DFT results

According to hybrid DFT (HSE06), orthorhombic americium vanadium oxide AmV2O5 in Pmmn has a computed band gap Eg of 0.46 eV.

According to DFT (r2SCAN), tetragonal intermetallic MnCuZn6 in P4/mmm has a computed band gap Eg of 0.00 eV.

According to vdW-DF-cx, orthorhombic iridium silicide IrSi in Pmmn (keeping the NiSi lattice) has a computed band gap Eg of 0.00 eV.

According to DFT (r2SCAN), cubic rubidium magnesium cadmium fluoride Rb2MgCdF6 in Fm-3m has a computed band gap Eg of 6.04 eV.

According to DFT (r2SCAN), trigonal AsB2In4P5 in P3m1 has a computed band gap Eg of 0.00 eV.

According to hybrid DFT (HSE06), orthorhombic yttrium zirconium selenide Y2ZrSe5 in Cmcm has a computed band gap Eg of 1.84 eV.

According to DFT (r2SCAN), Mo3Si4 in I4/mmm has a computed band gap Eg of 0.00 eV.

According to hybrid DFT (HSE06), orthorhombic BrI2Zr in Ama2 has a computed band gap Eg of 0.60 eV.

At the DFT (r2SCAN) level, orthorhombic CsO4STl in Cmcm shows a computed band gap Eg of 3.65 eV.

At the HSE06+D3 level, tetragonal rubidium indium telluride RbInTe2 in I4/mcm shows a computed band gap Eg of 1.83 eV.

At the hybrid DFT (HSE06) level, brannerite-type MgO6V2 shows a computed band gap Eg of 4.16 eV.

According to hybrid DFT (HSE06), Al2C3Ti5 MAX phase (biaxially strained by +2% in the (11-20) plane, cell otherwise fixed) has a computed band gap Eg of 0.00 eV.

At the hybrid DFT (HSE06) level, monoclinic barium actinium fluoride BaAcF5 in C2/c shows a computed band gap Eg of 8.70 eV.

At the HSE06+D3(BJ) level, trigonal zirconium titanium telluride ZrTi4Te10 in P-3m1 shows a computed band gap Eg of 0.00 eV.

At the hybrid DFT (HSE06) level, orthorhombic cesium cobalt rhodium sulfide Cs2CoRhS4 in Fddd shows a computed band gap Eg of 0.91 eV.

At the r²SCAN+SOC level, a (100)-oriented surface of monoclinic intermetallic Y2RhSn in P21/m (11.6 Å slab) shows a computed band gap Eg of 0.00 eV.